r²SCANh run on Ba4VN4 in P-1, No. 2 finished: unit cell volume (Z = 2) = 408.8 Å³, volume per atom = 22.71 Å³
r²SCAN+rVV10 run on YC12I in P3, No. 143 finished: unit cell volume (Z = 1) = 172.1 Å³
r²SCANh run on Ba6SrPdSn8O24 in Amm2, No. 38 finished: unit cell volume = 1114 Å³, number of formula units Z = 2
DFT-PBE run on InGaSc2O6 in Cm, No. 8 finished: unit cell volume = 250.5 Å³, number of formula units Z = 2
r²SCAN+rVV10 run on RbAuI2 in C2/m, No. 12 finished: unit cell volume = 315.8 Å³, number of formula units Z = 2, volume per atom = 39.48 Å³
DFT-PBEsol run on SrCd4S5 in R-3m, No. 166 finished: unit cell volume (hexagonal axes) = 629.1 Å³, number of atoms in the cell = 30
OFR2 run on BaSrPtGe in R3m, No. 160 finished: unit cell volume (hexagonal axes) = 420.7 Å³, number of atoms in the cell = 12
DFT (r2SCAN) run on LiZn2GaO4 in I-42m, No. 121 finished: unit cell volume = 181.3 Å³, number of atoms in the cell = 16
HISS run on SrAuSn in P4/nmm finished: unit cell volume (6 atoms) = 170.6 Å³, volume per atom = 28.43 Å³
r²SCAN+rVV10 run on Rb8BaLa6HfO16 in C2/m, No. 12 finished: unit cell volume (Z = 2) = 1221 Å³, volume per atom = 19.08 Å³
r²SCAN+rVV10 run on Li4PrEr3Te8 in R-3m, No. 166 finished: unit cell volume (hexagonal axes, 48 atoms) = 1370 Å³
DFT (r2SCAN) run on ordered Sr0.5Ca0.5WO4 in I-4, No. 82 finished: unit cell volume (24 atoms) = 332.2 Å³, volume per atom = 13.84 Å³